DFT results

Q: What does r²SCAN give for Rb$_{2}$P$_{3}$ (rubidium phosphide) (space group Fmmm, No. 69)?
A: The ΔE$_{f}$ is -0.57 eV atom⁻¹.

Q: What does GGA-PBE give for intermetallic Ce$_{2}$Co$_{3}$Al (space group R$\bar{3}$m, No. 166)?
A: The ΔE$_{f}$ is -0.33 eV atom⁻¹.